Calculated properties

With r2SCAN+rVV10, we obtain for amorphous Si82Al11B7 oxynitride with 10% N (remark: a learned potential made the glass) a mass density of 2.340 g/cm3, an elastic modulus (E) of 78.804 GPa, a ⟨CN_cation⟩ of 3.921, an average bond distance of 1.637 angstrom and a formation energy of -2.710 eV/atom.
Calculations on W6AlGe in Pm-3 with r²SCAN (remark: without LO-TO splitting) yield an ω_max(Γ) of 353 1/cm.
With r2SCAN+rVV10 with HSE06 band edges, we obtain for ZrSiSe/α-In2Se3 monolayer (octahedral In down) (remark: this method failed a lab check: a barrier's change between two contacts, against spectra) an electron injection barrier of -0.123 eV and a hole injection barrier of 1.66 eV.
Calculations on Ba2In5Al3 in P-4m2 with MGGAC yield a calculated bandgap of 0.00 eV.
With r²SCAN, we obtain for the (110) surface of Mg6Ga2N in Fm-3m (ending in half a plane of Mg over Mg2Ga2N) a work function φ of 3.58 eV.
With DD-RSH-CAM, we obtain for a nitrogen vacancy in Al7BN8 in Cm (at (0.42, 0, 0.67), Wyckoff 2a) a (0/-) acceptor level above the valence band of 5.08 eV, a (0/-) acceptor level below the conduction band of 0.89 eV, a (-/2-) double acceptor level above the valence band of 5.74 eV and a (-/2-) double acceptor level below the conduction band of 0.22 eV.
Calculations on Pd3Cu3In2 in Pmmm with r²SCAN (remark: metallic, and in good metals electrons carry most of the heat) yield a K/G of 2.87, a longitudinal sound velocity vL of 4.57 km s⁻¹, a transverse speed of sound of 2.23 km s⁻¹, an average sound velocity of 2.50 km s⁻¹, a Debye characteristic temperature of 303 K and a minimum lattice thermal conductivity of 0.83 W/(m·K).
Calculations on PbICl in Pnma with rev-vdW-DF2 yield a ΔEf of -0.99 eV/atom.
Calculations on Lu3NiGa5 in P-62m with r²SCAN yield a first-neighbor distance r(Ni–Ga) of 2.60 angstrom, a shortest Ga–Ga bond length of 2.63 angstrom and a first-neighbor distance r(Lu–Ni) of 2.74 angstrom.
With r2SCAN+U, we obtain for MnCrSbF6 in C2/c a K/G of 3.65, a longitudinal sound velocity vL of 4.10 km s⁻¹, a transverse speed of sound of 1.84 km s⁻¹, an average sound velocity of 2.07 km s⁻¹, a Debye characteristic temperature of 243 K and a minimum lattice thermal conductivity of 0.67 W/(m·K).
With r²SCAN, we obtain for BiSc2NbO8 in Cmmm a Vzz at the Bi nucleus of -33.9 ×10²¹ V/m², an EFG asymmetry parameter η at the Bi site of 0.59, a size of the Bi NMR quadrupolar coupling CQ of 346 MHz, a highest zero-field quadrupole resonance frequency of the Bi nuclei of 56.0 MHz, a Vzz at the Sc nucleus of -2.35 ×10²¹ V/m² and an EFG asymmetry parameter η at the Sc site of 0.14.
With GGA-PBEsol, we obtain for SmCoSb2 in P4/nmm a room-temperature resistivity of 39.0 micro-ohm cm.
With r²SCAN, we obtain for CeCoIn5 in P4/mmm a minimum anti-site pair energy of 1.76 eV.
Calculations on Cs3BiCl6 in C2/c with r2SCAN+rVV10 yield an electron effective mass for density of states calculations of 1.4 m_e, an effective density of states for electrons at T = 300 K of 4.1e+19 cm^-3, a gap to the next-higher conduction band of 0.08 eV, an effective mass of a hole (m*h) of 5.5 m_e, a hole density-of-states effective mass of 6.8 m_e and a 300 K effective density of valence-band states NV of 4.5e+20 cm^-3.
Calculations on the In0.1875Al0.0625Ga0.75As/AlGaAs (Al content 87.5%) interface, (001) orientation, at the in-plane lattice constant of GaAs with HSE06 with spin–orbit coupling yield a conduction band discontinuity ΔEc (positive if higher in the second layer) of 0.298 eV, a valence band discontinuity ΔEv (positive if higher in the first layer) of 0.545 eV, a calculated energy gap of the first layer of 1.12 eV and a calculated energy gap of the second layer of 1.96 eV.
Calculations on the SiGe (Ge content 21.875%)/Ge interface, (110) orientation, at the in-plane lattice constant of Si0.5Ge0.5 with HSE06 with spin–orbit coupling yield a conduction band discontinuity ΔEc (positive if higher in the second layer) of 0.269 eV, a valence band discontinuity ΔEv (positive if higher in the first layer) of -0.708 eV, a calculated energy gap of the first layer of 0.988 eV and a calculated energy gap of the second layer of 0.548 eV.
Calculations on a cadmium antisite on the indium site in AgCdInS3 in Cm (growth conditions most conducive to defect formation) with r2SCAN+rVV10 with HSE06 band edges (remark: further charges may be stable) yield a defect formation energy ΔHD,q (q = +1, EF = EV) of 1.57 eV and a defect formation energy ΔHD,q (q = -1, EF = EV) of 0.98 eV.
Calculations on HfFeRuGe in F-43m with r2SCAN shifted to the HSE06 gap yield a refractive index extrapolated to infinite wavelength of 4.53, an ion-clamped dielectric constant of 20.5, an index of refraction at 589 nm of 5.77, a direct absorption onset at α = 1 μm⁻¹ of 1.30 eV, a calculated offset of the absorption onset above the band gap of 0.03 eV and a direct absorption onset at α = 10 μm⁻¹ of 1.94 eV.
Calculations on P63/mcm Hf5Ge3(10-10) grown on P-6m2 WC(10-11) with r2SCAN+rVV10 yield a work of separation per unit area of 4.30 J/m2, a minimum interfacial distance of 2.37 angstrom and a ΔΦ (film relative to the substrate) of -0.446 eV.
With r2SCAN with spin–orbit coupling, we obtain for valence-band holes in NASICON-type BaTi4(PO4)6 (remark: The holes are so heavy that they may hop rather than move in bands, which the calculation assumes) a (S²σ/τ)_max at T = 300 K of 4.4 ×10¹⁰ W/(m K² s), a (S²σ/τ)_max at T = 600 K of 4.8 ×10¹⁰ W/(m K² s) and a (S²σ/τ)_max at T = 900 K of 5.1 ×10¹⁰ W/(m K² s).
With r2SCAN and r2SCAN+rVV10, we obtain for SnSe2 in Fd-3m a highest polar longitudinal optical phonon frequency of 245 1/cm.
With r2SCAN with spin–orbit coupling, we obtain for SrZrO3 in Cmcm a spin splitting of the valence band of 0.00 meV, a spin-splitting coefficient αVB of 0.00 eV Å, a conduction band spin-splitting energy of 0.00 meV and a conduction band spin splitting parameter αc of 0.00 eV Å.
With r²SCAN, we obtain for BaLaCuRuO6 in P1 an elastic stiffness constant C11 of 258 GPa, an elastic stiffness constant C12 of 101 GPa, an elastic stiffness constant C13 of 110 GPa, an elastic stiffness constant C22 of 248 GPa, an elastic stiffness constant C23 of 108 GPa and an elastic stiffness constant C33 of 189 GPa.
With r²SCAN, we obtain for PuFeAl2 in Cmcm an average volume per atom of 17.4 Å³/atom.
Calculations on MgCu5Al7 in Imm2 with r²SCAN yield an optical reflectivity R at 450 nm of 74 %, an optical reflectivity R at 550 nm of 72 %, an optical reflectivity R at 633 nm of 66 % and an optical reflectivity R at 650 nm of 66 %.
With SCAN+rVV10, we obtain for MnAl in Pm-3m (biaxial ε∥ = -1%, (111) plane) a net spin moment of 1.63 μB per atom.
Calculations on Ba3MoOSe4 in C2/m with r²SCAN yield a ΔEf of -2.01 eV/atom.
Calculations on ZrMnIrGe in F-43m with GGA-PBEsol yield a reciprocal of the direction-averaged inverse hole effective mass of 0.245 m_e, a polycrystalline shear modulus in the Voigt-Reuss-Hill approximation of 77.25 GPa, a Hill-averaged Young's modulus of 207.2 GPa, a C11 of 339.7 GPa and a C12 of 156.7 GPa.
With r2SCAN+U, we obtain for CaCrO(AsO4) in C2/c a calculated minimum direct band gap of 2.20 eV.
Calculations on Zr2ZnAs in P21/m with r²SCAN yield a ΔEf of -0.85 eV/atom.
Calculations on InMoO4 in C2/c with r2SCAN+U yield an In-projected ⟨ωph⟩ of 152 1/cm, a Mo-projected ⟨ωph⟩ of 257 1/cm and an O-projected ⟨ωph⟩ of 443 1/cm.
With r²SCAN, we obtain for SrAgGa3 in I-4m2 a L* of 80, a redness (a*) of -4, a CIELAB yellow-blue coordinate b* of -2 and a CIE 1976 a,b chroma of 4.